Computed values

r2SCAN+rVV10 predicts that Al₂MgS₂Se₂ [R-3m] has a volume of the conventional unit cell (hexagonal axes) of 413.3 Å³ and a number of atoms in the cell of 21.
GGA-PBEsol gives BeZn3O4 [I-42m] a unit cell volume of 164.6 Å³ and a number of formula units Z of 2.